Compound  Symmetry  Case  Theory  Remark  Result
Ti4MoIr5  P4/mmm  -  r2SCAN  -  electronic density of states N(E<sub>F</sub>) with SO coupling 0.82 per eV per atom
Na<sub>2</sub>Li<sub>2</sub>MnO<sub>4</sub>  C2/m  -  r2SCAN+U  -  electron density-of-states effective mass 6.6 m_0; N<sub>c</sub> at 300 K 4.2e+20 cm^-3; energy of the next same-spin conduction band above the lowest conduction band 0.79 eV; ΔE from CBM to opposite-spin CBM 0.97 eV; hole eff. mass 2.5 m_0; density-of-states mass m<sub>d</sub>* for holes 3.7 m_0
CaLa<sub>5</sub>S<sub>6</sub>  C2/m  -  r2SCAN+rVV10  metallic, and in good metals electrons carry most of the heat  ratio of bulk modulus to shear modulus 1.88; speed of longitudinal sound waves 5.23 km s⁻¹; v<sub>t</sub> 2.92 km s⁻¹; average sound velocity 3.25 km s⁻¹; Debye temperature 332 K; minimum lattice thermal conductivity κ<sub>min</sub> 0.72 W/mK
Sc<sub>3</sub>Ni<sub>2</sub>In<sub>4</sub>  P-6  -  r2SCAN  -  average interband ε₂ between 800 and 2500 nm 28
CdCN<sub>2</sub>(11-20) [R-3m]/Na<sub>2</sub>S(110) [Fm-3m] stack  -  -  r2SCAN+rVV10  -  work of separation W<sub>sep</sub> 0.84 J/m2; minimum atom–atom distance between film and substrate 2.37 angstrom; interface dipole potential 0.22 eV
YScZn<sub>2</sub>Sn<sub>2</sub>  P6<sub>3</sub>/mmc  -  r2SCAN  -  Tc with μ* = 0.10 0.00 K; Tc with μ* = 0.16 0.00 K
Zr2Si2TeS  P4mm  -  r2SCAN  -  electronic density of states N(E<sub>F</sub>) with SO coupling 0.12 per eV per atom
Mg<sub>3</sub>WO<sub>6</sub>  R-3  F-for-O substitution, site 18f at 0.02 0.2 0.4  r2SCAN with HSE06 band edges  further charges may be stable  unpaired-spin count for q = +1 0.00; unpaired-spin count for q = 0 1